Within HSE06, Li$_{2}$ZnSiSe$_{2}$Te$_{2}$ (space group C2) is found to have a volume of the unit cell of 407.1 Å³ and a number of formula units Z of 2.
Cs$_{2}$KHSe$_{2}$O$_{8}$ (space group C2/m) was studied in MACE-MPA-0 (machine-learned potential), where its volume of the unit cell equals 546.5 Å³, its number of formula units Z equals 2 and its volume per atom equals 19.52 Å³.